First-principles data

When YCuPt2O6 (Cmmm) is calculated with r²SCAN+U, the conventional cell volume is 238.6 Å³ and the number of formula units Z is 2.